Computed values

orthorhombic FrBHBr₃ [No. 62]
functional: HSE06+D3
unit cell volume: 684.5 Å³
number of formula units Z: 4

orthorhombic Sr₂Ga₂Se₅ [No. 46]
functional: PET-OMAD-S (machine-learned potential)
unit cell volume (36 atoms): 952.6 Å³

zinc blende germanium carbide [No. 216]
functional: rSCAN
unit cell volume: 95.44 Å³
number of atoms in the cell: 8
volume per atom: 11.93 Å³

HfMnIrSn [F-43m]
functional: LDA
unit cell volume (16 atoms): 246.2 Å³